## LaHCl2 (R3m)
r2SCAN+D3(BJ) results
volume of the conventional unit cell (hexagonal axes, Z = 3): 272.7 Å³

## Hg8STe7 (Pmmm)
optB88-vdW results
unit cell volume: 450.8 Å³
number of formula units Z: 1

## body-centered cubic Pb
PBE results
cell volume V: 63.24 Å³
number of atoms in the cell: 2

## Pb4NaCs3 (Cmcm)
r2SCAN results
conventional cell volume: 1448 Å³
number of formula units Z: 4

## ErHoCBr2 (P3m1)
r2SCAN+rVV10 results
unit-cell volume: 114.8 Å³
number of atoms in the cell: 5
volume per atom: 22.97 Å³

## W5Ta4 (P-3m1)
LDA results
volume of the unit cell: 144.4 Å³
number of atoms in the cell: 9

## NiCoYbSi2 (F222)
MACE-MPA-0 (machine-learned potential) results
volume of the unit cell (20 atoms): 299.7 Å³
volume per atom: 14.98 Å³

## CrB (Cmcm)
PBEsol results
unit cell volume: 65.07 Å³
number of atoms in the cell: 8

## Pt2GeSi (Pmc2_1)
PBE results
conventional cell volume: 129.3 Å³
number of formula units Z: 2

## trirutile MgSb2O6
r2SCAN results
unit-cell volume: 202.1 Å³
number of atoms in the cell: 18

## La3BiO2 (I4/mmm)
r2SCAN results
cell volume V: 287.4 Å³
number of atoms in the cell: 12

## Lu4Te3S4 (C2/m)
r2SCAN results
unit cell volume (22 atoms): 578.4 Å³

## FeI2 (Pnnm)
r2SCAN results
unit cell volume (6 atoms): 186.2 Å³

## NbFeAl2 (P4/mmm)
r2SCAN results
unit-cell volume: 57.00 Å³
number of formula units Z: 1
volume per atom: 14.25 Å³

## AgRh4Hf3 (R-3m)
r2SCAN results
volume of the unit cell (hexagonal axes): 398.4 Å³
number of formula units Z: 3

## TiNi7Hg3 (P-3)
r2SCAN results
unit cell volume (22 atoms): 309.1 Å³